Computed values

With DFT (PBE), we obtain for orthorhombic Zr₃Co₃Ga₂Si in Amm2 a magnetic moment per formula unit of 0.00 μB.
Calculations on tetragonal Zn₂VF₆ in P4₂/mnm with r2SCAN+U (remark: the magnetic order is undecided) yield a total magnetic moment per formula unit of 3.00 μB.
Calculations on rhombohedral ScTiO₃ in R3̄c with DFT (PBEsol) (remark: another spin order may be lower) yield a total spin moment per formula unit of 0.97 μB.
With DFT (PBE), we obtain for hexagonal Gd2O2S in P-3m1 (remark: other calculations of this phase find no net moment) a magnetic moment of 14.0 μB/formula unit.
With r2SCAN+D3(BJ), we obtain for W3VS8 in P-6m2 (remark: another spin order may be lower) a total magnetic moment of 0.95 μB per formula unit.
With DFT-LDA, we obtain for tetragonal Ti₃Cr₂C₂N₃ in I4mm (remark: another spin order may be lower) a magnetic moment per formula unit of 2.83 μB.
With r2SCAN meta-GGA, we obtain for KVOSe in Pmm2 (remark: another spin order may be lower) a magnetic moment per formula unit of 2.0 μB.
With DFT (PBEsol), we obtain for PtZn4Co4 in Cm (remark: another spin order may be lower) a net magnetic moment of 5.11 μB per formula unit.
With r2SCAN meta-GGA, we obtain for monoclinic NaN₃ (sodium azide) in Cm a net moment of 0.00 μB/formula unit.
Calculations on orthorhombic BaW₂O₆ in Cmcm with r2SCANh yield a net moment of 0.00 μB/formula unit.
Calculations on tetragonal PbCaRu₂O₆ in I4̄2m with DFT-LDA (remark: another spin order may be lower) yield a net moment of 2.27 μB/formula unit.
Calculations on Dy2Ti2O7 in C2/m with B3LYP (remark: 4f moments left out) yield a total magnetic moment of 0.00 μB per formula unit.